Calculated properties

TiZrHfN (Cm), superlattice with a 2 + 2 repeat by PBEsol -> density of states within about 0.4 eV of the Fermi level 0.734 states/eV per atom
VInCd<sub>2</sub>As<sub>4</sub> (I-4) by HSE06 -> density of states within about 0.4 eV of the Fermi level 0.065 states/eV per atom